DFT results

crystal, symmetry, system, functional, "direction-averaged κL (20 nm grains, 300 K, r²SCAN phonon BTE, one element's mass changed) [W/m-K]"
aluminum arsenate (AlAsO4), "Cmmm, orthorhombic", "temperature: 300, grain: 20, mass of: As, mass: 27.0", "Boltzmann equation in r2SCAN, with As's mass set to 27", 19.11